Calculated properties

According to r²SCAN, Bi$_3$Zr$_{12}$Hf (Pmmm) has a Drude plasma energy ħΩ_p of 2.44 eV, a square root of the mean-square Fermi velocity of 2.09 ×10⁵ m/s, a product of electrical resistivity ρ and carrier mean free path λ of 19.0 ×10⁻¹⁶ Ω m², a minimum plasma energy ħω_p of 1.83 eV, a largest intraband plasma frequency of 2.76 eV and a ρ × λ (best axis) of 15.2 ×10⁻¹⁶ Ω m².
According to r²SCAN, K5AgS2 (I4/mcm) has a bulk modulus B of 9 GPa.
At the r²SCAN level, Rh$_4$MgSr$_2$Ge$_3$ (P$\bar{4}$m2) shows an unsigned quadrupole coupling constant (QCC) of Mg of 2.28 MHz and a maximum magnesium nuclear quadrupole resonance (NQR) frequency of 0.685 MHz.
According to r²SCAN, AlZn$_{11}$Ca (C2/m) has a modulus of rigidity (G) of 54.3 GPa, a Young's modulus E of 133 GPa, a Poisson ratio of 0.23, a density ρ of 6.47 g cm⁻³, a bulk modulus of elasticity of 81.7 GPa and a universal elastic anisotropy (A$_U$) of 0.19.